Computed values

valentinite (Sb$_2$O$_3$), native O interstitial ($\mathrm{O_{i}}$)
functional: r2SCAN with HSE06 band edges
remark: further charges may be stable
E(0/2−) - E$_{VBM}$: 1.58 eV
E$_{CBM}$ - E(0/2−): 1.61 eV